Compound & Symmetry & Functional & Seebeck coefficient along the maximum-conductivity direction at zero doping and T = 900 K [uV/K] & Thermopower S at 900 K (undoped, direction of second-highest electrical conductivity) [uV/K] & Undoped Seebeck coefficient along the third-best conducting direction at 900 K [uV/K] \\
\hline
monoclinic BaS$_3$Sn$_2$ & P2$_1$/m & r2SCAN with spin–orbit coupling & -646 & 719 & 757 \\